DFT results

According to r2SCAN+U+rVV10, monoclinic TlCuMnCl₆ (thallium copper manganese chloride) [C2] has a net magnetic moment of 5.00 μB per formula unit.
According to r2SCAN, Co3PtN [Pm-3m] has a net magnetic moment of 5.59 μB per formula unit.
According to PBEsol+U, tetragonal NpCr₂Ge₂ (neptunium chromium germanide) [I4/mmm] (remark: another spin order may be lower) has a net magnetic moment of 3.73 μB per formula unit.
At the r2SCAN level, Y2MnCo2 [Immm] (remark: other calculations of this phase find no net moment) shows a net magnetic moment of 4.77 μB per formula unit.
At the r2SCAN level, Ti3SiC2 [P63/mmc] shows a net magnetic moment of 0.00 μB per formula unit.
At the r2SCAN+rVV10 level, trigonal NaBiTeO₆ [P312] shows a net magnetic moment of 0.00 μB per formula unit.
According to r2SCAN, orthorhombic ScWB₄ (scandium tungsten boride) [Pbam] has a net magnetic moment of 0.00 μB per formula unit.
At the r2SCAN level, monoclinic CoSF [P2/m] shows a net magnetic moment of 0.00 μB per formula unit.
At the r2SCAN+D4 level, wolframite-type MnMoO₄ (remark: in its own antiferromagnetic order) shows a net magnetic moment of 0.00 μB per formula unit.
At the PBE level, trigonal CoPdPt intermetallic [P3m1] (remark: other calculations of this phase find no net moment) shows a net magnetic moment of 2.62 μB per formula unit.
At the r2SCAN+U level, rhombohedral CrWF₆ (chromium tungsten fluoride) [R3̄] shows a net magnetic moment of 0.00 μB per formula unit.
According to r2SCAN, BaAg2CuTe3 [P21/m] has a net magnetic moment of 0.00 μB per formula unit.
At the HSE12s level, triclinic RhCo₃Ag₂ intermetallic [P1] (remark: another spin order may be lower) shows a net magnetic moment of 7.56 μB per formula unit.
At the r2SCAN level, triclinic Cu₃GeO₅ [P1̄] shows a net magnetic moment of 0.00 μB per formula unit.
According to PBE, rhombohedral Gd₂SiS [R3̄m] has a net magnetic moment of 0.00 μB per formula unit.
According to r2SCAN+rVV10, Li2TlBr5 [Cm] has a net magnetic moment of 0.00 μB per formula unit.
At the r2SCAN level, orthorhombic Rh₅Ge₂Si [Pbam] shows a net magnetic moment of 0.00 μB per formula unit.
At the PBEsol level, orthorhombic Ti₂Fe₃Pt₃ intermetallic [Pmmm] (remark: doubtful) shows a net magnetic moment of 5.43 μB per formula unit.
At the r2SCAN level, trigonal PdCo₂ intermetallic [P3̄m1] shows a net magnetic moment of 4.09 μB per formula unit.
At the r2SCAN+rVV10 level, trigonal Cs₂ThBr₆ (cesium thorium bromide) [P3̄m1] shows a net magnetic moment of 0.00 μB per formula unit.
At the r2SCAN+rVV10 level, trigonal Bi₂CrS₄ (bismuth chromium sulfide) [P3] (remark: the magnetic order is undecided) shows a net magnetic moment of 0.01 μB per formula unit.
According to r2SCAN, triclinic LuYB₂O₆ [P1̄] has a net magnetic moment of 0.00 μB per formula unit.
At the r2SCAN level, orthorhombic MnCo intermetallic [Imma] shows a net magnetic moment of 5.3 μB per formula unit.
At the r2SCAN level, Mn3O2F4 [Pmn21] shows a net magnetic moment of 13.00 μB per formula unit.
According to r2SCAN+rVV10, orthorhombic BaPd₂Sn intermetallic [Pmmn] has a net magnetic moment of 0.00 μB per formula unit.
According to r2SCAN+rVV10, trigonal GeTe₂ [P3̄m1] has a net magnetic moment of 0.00 μB per formula unit.
According to HSE06, Ba3MgSb2O9 [P63/mmc] has a net magnetic moment of 0.00 μB per formula unit.
According to r2SCAN+rVV10, orthorhombic SrP₆N₁₂H₄ [Cmce] has a net magnetic moment of 0.00 μB per formula unit.
According to r2SCAN+rVV10, orthorhombic Eu₃GaP₃ (europium gallium phosphide) [Cmce] has a net magnetic moment of 20.96 μB per formula unit.
At the PBEsol level, tetragonal Ca₄MgPdSi₂ (calcium magnesium palladium silicide) [I4/mcm] shows a net magnetic moment of 0.00 μB per formula unit.
According to r2SCAN+rVV10, tetragonal BaMgBiCl (barium magnesium bismuth chloride) [P4/nmm] has a net magnetic moment of 0.00 μB per formula unit.
At the r2SCAN level, L12 Mn₃Ir shows a net magnetic moment of 3.7 μB per formula unit.